{"compound": "beta-NaFeO2-type lithium indium diselenide", "system": "selenium interstitial", "method": "r2SCAN+rVV10 with HSE06 band edges", "E_ZPL (electron capture, initial charge +1) [eV]": 2.10, "lattice reorganization energy λ (e⁻ capture, initial q = +1) [eV]": 0.46, "photoluminescence peak energy for radiative recombination of a conduction-band electron with the defect in charge state +1 [eV]": 1.64, "photoluminescence linewidth at room temperature for recombination of a conduction-band electron with the defect in charge state +1 [eV]": 0.38}
{"compound": "Li4WO5", "space_group": "P-1, triclinic", "system": "nitrogen dopant on an oxygen site, 2i position, fractional coordinates 0.17, 0.81, 0.57", "method": "r2SCAN with HSE06 band edges", "E_ZPL (electron capture, initial charge 0) [eV]": 3.37, "lattice reorganization energy λ (e⁻ capture, initial q = 0) [eV]": 1.46, "average phonon energy for electron capture in charge state 0 [meV]": 69, "lower bound on the electron–phonon coupling strength (Huang–Rhys S) for electron capture at defect charge 0": 21.3, "photoluminescence peak energy for radiative recombination of a conduction-band electron with the defect in charge state 0 [eV]": 1.91}
{"compound": "β-silver metavanadate", "space_group": "Cm, monoclinic", "system": "molybdenum dopant on a vanadium site, position 2a, x/a = 0.42, y/b = 0, z/c = 0.64", "method": "r2SCAN with HSE06 band edges", "zero-phonon line (ZPL) for hole capture at q = 0 [eV]": 2.20, "lattice reorganization energy λ (h⁺ capture, initial q = 0) [eV]": 0.30, "average phonon energy ⟨ħω⟩ for hole trapping at a defect of charge 0 [meV]": 72, "Eem (radiative h⁺ capture, initial charge 0) [eV]": 1.89}
{"compound": "ferroelectric orthorhombic zirconia", "system": "calcium dopant on a zirconium site", "method": "r2SCAN with HSE06 band edges", "remark": "further charges may be stable", "E_ZPL (electron capture, initial charge -1) [eV]": 4.48, "lattice reorganization energy λ (e⁻ capture, initial q = -1) [eV]": 1.11, "average phonon energy for electron capture in charge state -1 [meV]": 55, "lower bound on the electron–phonon coupling strength (Huang–Rhys S) for electron capture at defect charge -1": 20.1, "classical barrier for nonradiative electron capture in the -1 charge state [eV]": 2.55, "photoluminescence peak energy for radiative recombination of a conduction-band electron with the defect in charge state -1 [eV]": 3.37}